Within DFT (r2SCAN), triclinic Ag1 F6 Si1 (P-1, #2) (at a temperature of 600 K) is found to have an upper cut-off frequency enclosing 50% of the integrated spectral thermal conductivity κ(ω) for 100 nm grains of 58 1/cm and an upper cut-off frequency enclosing 90% of the integrated spectral thermal conductivity κ(ω) for 100 nm grains of 487 1/cm.